{"compound": "stannite-type Cu2CdGeTe4", "method": "r2SCAN+rVV10", "cell volume V (Z = 2) [Å³]": 450.7}